In4PAs3 (I-42m) by PBEsol => volume per atom 27.5 Å^3/atom